HSE06 hybrid DFT predicts that PrCuSn in P6$_{3}$/mmc, no. 194 has an undoped electrical conductivity over relaxation time at 300 K of 160 ×10¹⁸ per Ω m s, an undoped electrical conductivity over relaxation time at 600 K of 160 ×10¹⁸ per Ω m s and an undoped electrical conductivity over relaxation time at 900 K of 160 ×10¹⁸ per Ω m s.
HSE06 + spin-orbit coupling predicts that ZnWN2 in P63/mmc has an undoped electrical conductivity over relaxation time at 600 K of 0.00077 ×10¹⁸ per Ω m s and an undoped electrical conductivity over relaxation time at 900 K of 0.029 ×10¹⁸ per Ω m s.
r2SCAN + spin-orbit coupling gives SrLaI$_{4}$ in C2/c, no. 15 (remark: The undoped crystal's own electrons and holes change the coefficient by 10 μV/K or more up to 10²⁰ per cm³ at 300 K, up to 10²⁰ at 600 K and up to 10²⁰ at 900 K, and the second set's often at heavier doping and lower temperature too. Those values hang on the overlap, and on giving electrons and holes the same relaxation time. r2SCAN can close a real gap) an undoped conductivity-to-relaxation-time ratio in the third most conductive principal direction at 300 K of 0.15 ×10¹⁸ per Ω m s, an undoped conductivity-to-relaxation-time ratio in the third most conductive principal direction at 600 K of 0.15 ×10¹⁸ per Ω m s and an undoped conductivity-to-relaxation-time ratio in the third most conductive principal direction at 900 K of 0.18 ×10¹⁸ per Ω m s.
r2SCAN + spin-orbit coupling predicts that Ca$_{2}$PdF$_{6}$ in Cmce, no. 64 (remark: The undoped crystal's own electrons and holes change the coefficient by 10 μV/K or more up to 10¹⁸ per cm³ at 900 K, and the second set's often at heavier doping and lower temperature too. Those values hang on the gap, and on giving electrons and holes the same relaxation time. r2SCAN usually makes a gap too narrow. HSE06 gives these bands a gap of 3.76 eV; The holes are so heavy that they may hop rather than move in bands, which the calculation assumes) has an intrinsic electrical conductivity in the b direction divided by the relaxation time at 900 K of 1.7e-05 ×10¹⁸ per Ω m s and an undoped conductivity σ along lattice vector c divided by scattering time τ at 900 K of 2.4e-05 ×10¹⁸ per Ω m s.
HSE06 + spin-orbit coupling gives Sr$_{2}$MgBi$_{2}$ in Cmc2$_{1}$, no. 36 a σ$_{aa}$/τ at zero doping and T = 300 K of 7e-05 ×10¹⁸ per Ω m s, a σ$_{aa}$/τ at zero doping and T = 600 K of 0.026 ×10¹⁸ per Ω m s, a σ$_{aa}$/τ at zero doping and T = 900 K of 0.28 ×10¹⁸ per Ω m s, an intrinsic electrical conductivity in the b direction divided by the relaxation time at 600 K of 0.018 ×10¹⁸ per Ω m s and an intrinsic electrical conductivity in the b direction divided by the relaxation time at 900 K of 0.14 ×10¹⁸ per Ω m s.
HSE06 + spin-orbit coupling predicts that CuGe$_{2}$P$_{3}$ in Cc, no. 9 has an undoped conductivity-to-relaxation-time ratio in the third most conductive principal direction at 300 K of 3.4e-06 ×10¹⁸ per Ω m s, an undoped conductivity-to-relaxation-time ratio in the third most conductive principal direction at 600 K of 0.0052 ×10¹⁸ per Ω m s and an undoped conductivity-to-relaxation-time ratio in the third most conductive principal direction at 900 K of 0.081 ×10¹⁸ per Ω m s.
r2SCAN + spin-orbit coupling gives As2Se3 in P-1 an undoped electrical conductivity over relaxation time at 900 K of 0.0012 ×10¹⁸ per Ω m s.
r2SCAN + spin-orbit coupling predicts that chalcopyrite copper aluminum selenide has a σ$_{aa}$/τ at zero doping and T = 900 K of 0.00065 ×10¹⁸ per Ω m s and an undoped conductivity σ along lattice vector c divided by scattering time τ at 900 K of 0.00070 ×10¹⁸ per Ω m s.
HSE06 + spin-orbit coupling gives Ba$_{2}$MgAs$_{2}$ in Cmc2$_{1}$, no. 36 an undoped electrical conductivity over relaxation time at 900 K of 0.00088 ×10¹⁸ per Ω m s.
HSE06 + spin-orbit coupling gives InGeSe3 in P-31m a σ$_{aa}$/τ at zero doping and T = 900 K of 0.0019 ×10¹⁸ per Ω m s and an undoped conductivity σ along lattice vector c divided by scattering time τ at 900 K of 0.0015 ×10¹⁸ per Ω m s.
r2SCAN + spin-orbit coupling gives BaCa$_{2}$PdO$_{5}$ in Immm, no. 71 (remark: The undoped crystal's own electrons and holes change the coefficient by 10 μV/K or more up to 10²⁰ per cm³ at 300 K, up to 10²¹ at 600 K and up to 10²¹ at 900 K, and the second set's often at heavier doping and lower temperature too. Those values, of which some even have their sign reversed, hang on the overlap, and on giving electrons and holes the same relaxation time. r2SCAN can close a real gap. HSE06 gives these bands a gap of 1.29 eV) an undoped conductivity σ along lattice vector c divided by scattering time τ at 300 K of 0.67 ×10¹⁸ per Ω m s, an undoped conductivity σ along lattice vector c divided by scattering time τ at 600 K of 0.92 ×10¹⁸ per Ω m s and an undoped conductivity σ along lattice vector c divided by scattering time τ at 900 K of 1.1 ×10¹⁸ per Ω m s.
HSE06 + spin-orbit coupling gives CdAlBiTe in R3m, no. 160 an undoped electrical conductivity over relaxation time at 300 K of 0.092 ×10¹⁸ per Ω m s, an undoped electrical conductivity over relaxation time at 600 K of 0.48 ×10¹⁸ per Ω m s and an undoped electrical conductivity over relaxation time at 900 K of 1.1 ×10¹⁸ per Ω m s.
HSE06 + spin-orbit coupling predicts that Ca$_{3}$SnH$_{2}$ in Cmcm, no. 63 has an undoped electrical conductivity over relaxation time at 300 K of 7.9e-05 ×10¹⁸ per Ω m s, an undoped electrical conductivity over relaxation time at 600 K of 0.032 ×10¹⁸ per Ω m s and an undoped electrical conductivity over relaxation time at 900 K of 0.32 ×10¹⁸ per Ω m s.
HSE06 + spin-orbit coupling gives Cu2 Hg1 Se1 Sn1 Te3 in No. 8 an undoped electrical conductivity over relaxation time at 300 K of 0.037 ×10¹⁸ per Ω m s, an undoped electrical conductivity over relaxation time at 600 K of 0.52 ×10¹⁸ per Ω m s and an undoped electrical conductivity over relaxation time at 900 K of 1.6 ×10¹⁸ per Ω m s.
r2SCAN + spin-orbit coupling predicts that Ag$_{2}$SnSe$_{2}$S in Cmc2$_{1}$, no. 36 (remark: The undoped crystal's own electrons and holes change the coefficient by 10 μV/K or more up to 10¹⁸ per cm³ at 300 K, up to 10¹⁹ at 600 K and up to 10²⁰ at 900 K, and the second set's often at heavier doping and lower temperature too. Those values, of which some even have their sign reversed, hang on the gap, and on giving electrons and holes the same relaxation time. r2SCAN usually makes a gap too narrow. HSE06 gives these bands a gap of 0.80 eV) has an undoped conductivity σ along lattice vector c divided by scattering time τ at 300 K of 0.022 ×10¹⁸ per Ω m s, an undoped conductivity σ along lattice vector c divided by scattering time τ at 600 K of 0.56 ×10¹⁸ per Ω m s and an undoped conductivity σ along lattice vector c divided by scattering time τ at 900 K of 1.9 ×10¹⁸ per Ω m s.
HSE06 + spin-orbit coupling gives Nb2NiRuSn2 in I-42d an undoped electrical conductivity over relaxation time at 300 K of 2e-05 ×10¹⁸ per Ω m s, an undoped electrical conductivity over relaxation time at 600 K of 0.018 ×10¹⁸ per Ω m s and an undoped electrical conductivity over relaxation time at 900 K of 0.25 ×10¹⁸ per Ω m s.
r2SCAN + spin-orbit coupling gives TmCuGe in P6$_{3}$/mmc, no. 194 (remark: The undoped crystal's own electrons and holes change the coefficient by 10 μV/K or more up to 10²¹ per cm³ at 300 K, up to 10²¹ at 600 K and up to 10²¹ at 900 K, and the second set's often at heavier doping and lower temperature too. Those values, of which some even have their sign reversed, hang on the overlap, and on giving electrons and holes the same relaxation time. r2SCAN can close a real gap. In the DFT code and without spin-orbit coupling, HSE06 gives these bands no gap) a σ$_{aa}$/τ at zero doping and T = 300 K of 230 ×10¹⁸ per Ω m s, a σ$_{aa}$/τ at zero doping and T = 600 K of 220 ×10¹⁸ per Ω m s, a σ$_{aa}$/τ at zero doping and T = 900 K of 220 ×10¹⁸ per Ω m s, an undoped conductivity σ along lattice vector c divided by scattering time τ at 300 K of 78 ×10¹⁸ per Ω m s, an undoped conductivity σ along lattice vector c divided by scattering time τ at 600 K of 84 ×10¹⁸ per Ω m s and an undoped conductivity σ along lattice vector c divided by scattering time τ at 900 K of 96 ×10¹⁸ per Ω m s.
r2SCAN + spin-orbit coupling gives beta-gallium sesquiselenide in Cc, no. 9 an undoped electrical conductivity over relaxation time at 900 K of 0.00032 ×10¹⁸ per Ω m s.
HSE06 + spin-orbit coupling predicts that AgPdO2 in P2/m has an intrinsic conductivity per unit relaxation time (σ/τ) along the best-conducting principal axis at T = 600 K of 0.00013 ×10¹⁸ per Ω m s, an intrinsic conductivity per unit relaxation time (σ/τ) along the best-conducting principal axis at T = 900 K of 0.013 ×10¹⁸ per Ω m s, an undoped conductivity-to-relaxation-time ratio in the second most conductive principal direction at 600 K of 8.9e-05 ×10¹⁸ per Ω m s, an undoped conductivity-to-relaxation-time ratio in the second most conductive principal direction at 900 K of 0.0085 ×10¹⁸ per Ω m s, an undoped conductivity-to-relaxation-time ratio in the third most conductive principal direction at 600 K of 3.5e-05 ×10¹⁸ per Ω m s and an undoped conductivity-to-relaxation-time ratio in the third most conductive principal direction at 900 K of 0.0035 ×10¹⁸ per Ω m s.
r2SCAN + spin-orbit coupling gives BaAgInSe$_{3}$ in P2$_{1}$/m, no. 11 (remark: The undoped crystal's own electrons and holes change the coefficient by 10 μV/K or more up to 10¹⁸ per cm³ at 900 K, and the second set's often at heavier doping and lower temperature too. Those values hang on the gap, and on giving electrons and holes the same relaxation time. r2SCAN usually makes a gap too narrow. HSE06 gives these bands a gap of 1.30 eV) an intrinsic conductivity per unit relaxation time (σ/τ) along the best-conducting principal axis at T = 600 K of 0.00089 ×10¹⁸ per Ω m s, an intrinsic conductivity per unit relaxation time (σ/τ) along the best-conducting principal axis at T = 900 K of 0.033 ×10¹⁸ per Ω m s, an undoped conductivity-to-relaxation-time ratio in the second most conductive principal direction at 600 K of 0.00048 ×10¹⁸ per Ω m s, an undoped conductivity-to-relaxation-time ratio in the second most conductive principal direction at 900 K of 0.013 ×10¹⁸ per Ω m s, an undoped conductivity-to-relaxation-time ratio in the third most conductive principal direction at 600 K of 0.00040 ×10¹⁸ per Ω m s and an undoped conductivity-to-relaxation-time ratio in the third most conductive principal direction at 900 K of 0.0097 ×10¹⁸ per Ω m s.
r2SCAN + spin-orbit coupling gives BaMg$_{2}$Sn$_{2}$ in P4/nmm, no. 129 (remark: The undoped crystal's own electrons and holes change the coefficient by 10 μV/K or more up to 10²¹ per cm³ at 300 K, up to 10²¹ at 600 K and up to 10²¹ at 900 K, and the second set's often at heavier doping and lower temperature too. Those values, of which some even have their sign reversed, hang on the overlap, and on giving electrons and holes the same relaxation time. r2SCAN can close a real gap. HSE06 gives these bands no gap) a σ$_{aa}$/τ at zero doping and T = 300 K of 260 ×10¹⁸ per Ω m s, a σ$_{aa}$/τ at zero doping and T = 600 K of 260 ×10¹⁸ per Ω m s and a σ$_{aa}$/τ at zero doping and T = 900 K of 260 ×10¹⁸ per Ω m s.
r2SCAN + spin-orbit coupling predicts that zirconium triselenide in P2$_{1}$/m, no. 11 (remark: The undoped crystal's own electrons and holes change the coefficient by 10 μV/K or more up to 10¹⁸ per cm³ at 600 K and up to 10¹⁹ at 900 K, and the second set's often at heavier doping and lower temperature too. Those values, of which some even have their sign reversed, hang on the gap, and on giving electrons and holes the same relaxation time. r2SCAN usually makes a gap too narrow. HSE06 gives these bands a gap of 0.93 eV) has an undoped electrical conductivity over relaxation time at 300 K of 9e-05 ×10¹⁸ per Ω m s, an undoped electrical conductivity over relaxation time at 600 K of 0.060 ×10¹⁸ per Ω m s and an undoped electrical conductivity over relaxation time at 900 K of 0.66 ×10¹⁸ per Ω m s.
HSE06 + spin-orbit coupling gives Ag2CdSnTe4 in I-42m an undoped electrical conductivity over relaxation time at 300 K of 0.00045 ×10¹⁸ per Ω m s, an undoped electrical conductivity over relaxation time at 600 K of 0.053 ×10¹⁸ per Ω m s and an undoped electrical conductivity over relaxation time at 900 K of 0.34 ×10¹⁸ per Ω m s.
HSE06 + spin-orbit coupling gives Cu2ZnSiSe4 in I-42m a σ$_{aa}$/τ at zero doping and T = 900 K of 0.00043 ×10¹⁸ per Ω m s and an undoped conductivity σ along lattice vector c divided by scattering time τ at 900 K of 0.00039 ×10¹⁸ per Ω m s.
r2SCAN + spin-orbit coupling predicts that Sr$_{2}$SnTe$_{2}$S$_{2}$ in P2$_{1}$/m, no. 11 (remark: The undoped crystal's own electrons and holes change the coefficient by 10 μV/K or more up to 10¹⁸ per cm³ at 600 K and up to 10¹⁹ at 900 K, and the second set's often at heavier doping and lower temperature too. Those values, of which some even have their sign reversed, hang on the gap, and on giving electrons and holes the same relaxation time. r2SCAN usually makes a gap too narrow. HSE06 gives these bands a gap of 0.87 eV) has an undoped electrical conductivity over relaxation time at 300 K of 6.3e-05 ×10¹⁸ per Ω m s, an undoped electrical conductivity over relaxation time at 600 K of 0.029 ×10¹⁸ per Ω m s and an undoped electrical conductivity over relaxation time at 900 K of 0.29 ×10¹⁸ per Ω m s.
r2SCAN + spin-orbit coupling gives ordered PtSe$_{0.5}$S$_{1.5}$ in C2/m, no. 12 (remark: The undoped crystal's own electrons and holes change the coefficient by 10 μV/K or more up to 10¹⁹ per cm³ at 900 K, and the second set's often at heavier doping and lower temperature too. Those values, of which some even have their sign reversed, hang on the gap, and on giving electrons and holes the same relaxation time. r2SCAN usually makes a gap too narrow. HSE06 gives these bands a gap of 1.45 eV) an intrinsic conductivity per unit relaxation time (σ/τ) along the best-conducting principal axis at T = 600 K of 0.0021 ×10¹⁸ per Ω m s, an intrinsic conductivity per unit relaxation time (σ/τ) along the best-conducting principal axis at T = 900 K of 0.085 ×10¹⁸ per Ω m s, an undoped conductivity-to-relaxation-time ratio in the second most conductive principal direction at 600 K of 0.0018 ×10¹⁸ per Ω m s, an undoped conductivity-to-relaxation-time ratio in the second most conductive principal direction at 900 K of 0.076 ×10¹⁸ per Ω m s, an undoped conductivity-to-relaxation-time ratio in the third most conductive principal direction at 600 K of 0.00078 ×10¹⁸ per Ω m s and an undoped conductivity-to-relaxation-time ratio in the third most conductive principal direction at 900 K of 0.032 ×10¹⁸ per Ω m s.
r2SCAN + spin-orbit coupling predicts that Zn$_{4}$O$_{3}$S in I$\bar{4}$2m, no. 121 has a σ$_{aa}$/τ at zero doping and T = 900 K of 0.0030 ×10¹⁸ per Ω m s and an undoped conductivity σ along lattice vector c divided by scattering time τ at 900 K of 0.0033 ×10¹⁸ per Ω m s.
r2SCAN + spin-orbit coupling predicts that YB$_{2}$C$_{2}$ in P4/mbm, no. 127 (remark: The undoped crystal's own electrons and holes change the coefficient by 10 μV/K or more up to 10²¹ per cm³ at 300 K, up to 10²¹ at 600 K and up to 10²¹ at 900 K, and the second set's often at heavier doping and lower temperature too. Those values, of which some even have their sign reversed, hang on the overlap, and on giving electrons and holes the same relaxation time. r2SCAN can close a real gap. HSE06 gives these bands no gap) has a σ$_{aa}$/τ at zero doping and T = 300 K of 560 ×10¹⁸ per Ω m s, a σ$_{aa}$/τ at zero doping and T = 600 K of 560 ×10¹⁸ per Ω m s, a σ$_{aa}$/τ at zero doping and T = 900 K of 550 ×10¹⁸ per Ω m s, an undoped conductivity σ along lattice vector c divided by scattering time τ at 300 K of 560 ×10¹⁸ per Ω m s, an undoped conductivity σ along lattice vector c divided by scattering time τ at 600 K of 550 ×10¹⁸ per Ω m s and an undoped conductivity σ along lattice vector c divided by scattering time τ at 900 K of 540 ×10¹⁸ per Ω m s.
HSE06 + spin-orbit coupling gives RhSnTe in P2$_{1}$/c, no. 14 an intrinsic conductivity per unit relaxation time (σ/τ) along the best-conducting principal axis at T = 300 K of 0.00018 ×10¹⁸ per Ω m s, an intrinsic conductivity per unit relaxation time (σ/τ) along the best-conducting principal axis at T = 600 K of 0.073 ×10¹⁸ per Ω m s, an intrinsic conductivity per unit relaxation time (σ/τ) along the best-conducting principal axis at T = 900 K of 0.74 ×10¹⁸ per Ω m s, an undoped conductivity-to-relaxation-time ratio in the second most conductive principal direction at 300 K of 7.9e-05 ×10¹⁸ per Ω m s, an undoped conductivity-to-relaxation-time ratio in the second most conductive principal direction at 600 K of 0.046 ×10¹⁸ per Ω m s and an undoped conductivity-to-relaxation-time ratio in the second most conductive principal direction at 900 K of 0.61 ×10¹⁸ per Ω m s.
r2SCAN + spin-orbit coupling gives ordered Bi$_{2}$Se$_{2.5}$S$_{0.5}$ in C2/m, no. 12 (remark: The undoped crystal's own electrons and holes change the coefficient by 10 μV/K or more up to 10²⁰ per cm³ at 300 K, up to 10²¹ at 600 K and up to 10²¹ at 900 K, and the second set's often at heavier doping and lower temperature too. Those values, of which some even have their sign reversed, hang on the overlap, and on giving electrons and holes the same relaxation time. r2SCAN can close a real gap. HSE06 gives these bands a gap of 0.07 eV) an undoped electrical conductivity over relaxation time at 300 K of 4.2 ×10¹⁸ per Ω m s, an undoped electrical conductivity over relaxation time at 600 K of 9.7 ×10¹⁸ per Ω m s and an undoped electrical conductivity over relaxation time at 900 K of 17 ×10¹⁸ per Ω m s.
HSE06 + spin-orbit coupling predicts that Cu2 Mg1 S1 Si1 Te3 in No. 8 has an undoped electrical conductivity over relaxation time at 900 K of 0.00023 ×10¹⁸ per Ω m s.
HSE06 + spin-orbit coupling predicts that Sr6Si2NF in Fm-3m has an undoped electrical conductivity over relaxation time at 300 K of 0.0011 ×10¹⁸ per Ω m s, an undoped electrical conductivity over relaxation time at 600 K of 0.12 ×10¹⁸ per Ω m s and an undoped electrical conductivity over relaxation time at 900 K of 0.78 ×10¹⁸ per Ω m s.